First-principles data

Calculations on CoNiB (Fmmm, #69) with GGA-PBEsol yield a cell volume V of 201.4 Å³ and a number of atoms in the cell of 24.

With r²SCAN+D3(BJ), we obtain for HgZnSeTe (P3m1) a cell volume V of 113.8 Å³, a number of atoms in the cell of 4 and a volume per atom of 28.44 Å³.

Calculations on CuAu2Zn3 (P4/mmm) with GGA-PBEsol yield a cell volume V (Z = 1) of 85.98 Å³.

Calculations on SrAu₂ZnSn (C2, #5) with GGA-PBEsol yield a cell volume V of 680.1 Å³, a number of formula units Z of 6 and a volume per atom of 22.67 Å³.